First-principles data

Crystal & Symmetry & System & Theory & Remark & Result \\
\hline
orthorhombic ScMoO$_{4}$ & Pbcn & - & r2SCAN+U & without LO-TO splitting & highest phonon wavenumber at q = 0 (without LO–TO splitting) 770 1/cm \\
orthorhombic Ga$_{2}$Al$_{2}$As$_{3}$Sb & Cmm2 & point defect Si$_\text{As}$ (site 1 of 2), on 1 of 12 sublattice sites & PET-OMAD-S (machine-learned potential) & - & substitution energy E$_{sub}$ 1.29 eV \\